Simulation summary

crystal, symmetry, method, result
Li4Ba6Sr6Ag2Sc6Hf3O24Te6, Immm, DFT (r2SCAN), unit cell volume (Z = 2) 1972 Å³
InYZn, P-62m, PET-OMAD-S (machine-learned potential), unit-cell volume 193.6 Å³; number of atoms in the cell 9; volume per atom 21.51 Å³
W2Ru3PtNi2, Fmmm, DFT (r2SCAN), volume of the conventional unit cell (Z = 4) 432.3 Å³
NaLaZr2O6, Amm2, vdW-DF-cx, unit-cell volume (Z = 2) 278.5 Å³
Pb9Cd3SeS5Te6, Cm, PET-OMAD-S (machine-learned potential), cell volume V (Z = 2) 1346 Å³; volume per atom 28.05 Å³
Cs2CaI3Cl, Immm, DFT (LDA), volume of the conventional unit cell (14 atoms) 588.7 Å³
Cd5Li4, I4/mmm, DFT (r2SCAN), cell volume (18 atoms) 347.1 Å³
Cd11Zn4IrTe16, I-42m, r2SCAN+rVV10, unit-cell volume (64 atoms) 2072 Å³